First-principles data

1. Li-Ca compound Li₂Ca in Fd-3m, no. 227, (100) face, outermost layer half a layer of Li, subsurface Ca: r²SCAN mean of the two principal surface stresses (tension positive) 0.2 N/m
2. strontium lanthanum iodide (SrLaI₄) in C2/c, no. 15, (11-1) face, outermost layer I, subsurface I and La: r²SCAN+rVV10 mean of the two principal surface stresses (tension positive) 0.3 N/m
3. K₃SmAs₂S₈ in C2/c, no. 15, (010) face, outermost layer K₂S₂ (out of K₃S₂), subsurface 2 As: r²SCAN+rVV10 (remark: 4f levels left out) mean of the two principal surface stresses (tension positive) 0.2 N/m
4. U₂N₂Se in P-3m1, no. 164, (10-10) face, outermost layer half a layer of UN, subsurface half a layer of UN and Se: r²SCAN mean of the two principal surface stresses (tension positive) 0.5 N/m